PdLaSi (space group I41md, No. 109) by DFT-PBEsol → conventional cell volume 260.1 Å³, number of formula units Z 4, volume per atom 21.67 Å³
hP12-WB2 by DFT (r2SCAN) → conventional cell volume (12 atoms) 109.6 Å³, volume per atom 9.132 Å³
PbGe (space group P63/mmc) by DFT-PBEsol → conventional cell volume (4 atoms) 101.8 Å³
BeHg3Te3S (space group R3m) by DFT-PBEsol → conventional cell volume (hexagonal axes) 684.1 Å³, number of atoms in the cell 24
LaLu2Cu (space group P4mm) by DFT (r2SCAN) → conventional cell volume (4 atoms) 106.6 Å³
AlInK2S4 (space group I-4, No. 82) by r2SCAN+rVV10 → conventional cell volume 419.0 Å³, number of formula units Z 2, volume per atom 26.19 Å³
Al5Ni2La (space group Immm, No. 71) by DFT-PBEsol → conventional cell volume (16 atoms) 268.3 Å³, volume per atom 16.77 Å³
VS2 (space group R-3m, No. 166) by r2SCAN+D3(BJ)-ATM → conventional cell volume (hexagonal axes) 162.0 Å³, number of formula units Z 3
RuKCs2H6 (space group Fm-3m, No. 225) by DFT (LDA) → conventional cell volume 646.2 Å³, number of formula units Z 4
Ti4N3 (space group C2/m) by DFT (r2SCAN) → conventional cell volume 151.5 Å³, number of formula units Z 2
Hg3Cd2Te5 (space group R3m, No. 160) by HISS → conventional cell volume (hexagonal axes) 1039 Å³, number of formula units Z 3
BiGeTe (space group P-3m1) by vdW-DF3-opt2 → conventional cell volume 183.4 Å³, number of formula units Z 2
C15 Laves phase Pt2Ba by DFT (r2SCAN) → conventional cell volume (24 atoms) 510.0 Å³, volume per atom 21.25 Å³
PbSnK8I12 (space group P2/m, No. 10) by DFT-PBE → conventional cell volume 964.9 Å³, number of formula units Z 1
LiHf2 (space group I4/mmm, No. 139) by DFT-PBE → conventional cell volume 126.4 Å³, number of formula units Z 2
hexagonal ReB2 (space group P63/mmc) by PW91 → conventional cell volume (Z = 2) 55.05 Å³
orthorhombic NiMo2B2 by DFT (r2SCAN) → conventional cell volume 102.1 Å³, number of formula units Z 2
Ni3Na5F18 (space group P312, No. 149) by r2SCAN+U → conventional cell volume 319.3 Å³, number of atoms in the cell 26
CsCl-type ZnAu by DFT-PBE → conventional cell volume (Z = 1) 32.38 Å³, volume per atom 16.19 Å³
1T-PtSe2 (space group P-3m1, No. 164) by r2SCAN+rVV10 → conventional cell volume 63.74 Å³, number of atoms in the cell 3, volume per atom 21.25 Å³
ZnTi2Br4 (space group C2/m, No. 12) by rev-vdW-DF2 → conventional cell volume (Z = 2) 384.4 Å³
HfTi2N2 (space group Immm) by DFT (LDA) → conventional cell volume (Z = 2) 118.4 Å³
SnGeO4 (space group P-421m, No. 113) by DFT (r2SCAN) → conventional cell volume 127.9 Å³, number of atoms in the cell 12
InNaO2 (space group R-3m, No. 166) by LDA+U → conventional cell volume (hexagonal axes) 176.4 Å³, number of formula units Z 3
Bi2Ag2LiRb3 (space group Pm, No. 6) by DFT-PBEsol → conventional cell volume 281.3 Å³, number of atoms in the cell 8
KLaPt2S6 (space group C2/m) by DFT (r2SCAN) → conventional cell volume 544.6 Å³, number of formula units Z 2, volume per atom 27.23 Å³
A15 RhNb3 by optB88-vdW → conventional cell volume 137.1 Å³, number of atoms in the cell 8
Zn2HfPbO6 (space group R3) by SevenNet-l3i5+D3(BJ) (machine-learned potential) → conventional cell volume (hexagonal axes, Z = 3) 362.4 Å³
TlNaO2 (space group R-3m, No. 166) by PET-MAD-S 1.6 (machine-learned potential) → conventional cell volume (hexagonal axes, 12 atoms) 160.6 Å³
RbK3Pt2Te4 (space group Pmmn) by r2SCAN+rVV10 → conventional cell volume 647.8 Å³, number of atoms in the cell 20
LiCdSb (space group F-43m) by PET-MAD-S 1.6 (machine-learned potential) → conventional cell volume (12 atoms) 297.5 Å³
Sn2InAg (space group Pmm2, No. 25) by DFT-PBEsol → conventional cell volume (Z = 1) 93.94 Å³